Ni6Zn2C in Fm-3m, (111) surface, 8.3 Å film | DFT-PBEsol | theoretical bandgap energy: 0.00 eV
C$_4$H$_6$N$_6$O$_3$ in C2/c | DD-RSH-CAM | theoretical bandgap energy: 5.48 eV
gold copper gallium sulfide (AuCu$_2$GaS$_4$) in I$\bar{4}$2m | AM05 | theoretical bandgap energy: 0.00 eV
Ir2PdSi2 in P4/mbm | DFT-r2SCAN | theoretical bandgap energy: 0.00 eV